We ran r²SCAN+rVV10 on ReTeSe(211) surface (F$\bar{4}$3m) (remark: may be polar) and found that its surface energy γ is 1.01 J m⁻².
We ran DFT (r2SCAN) on V$_{4}$Ta$_{11}$(111) surface (P4$_{2}$/mnm) and found that its surface energy γ is 2.78 J m⁻².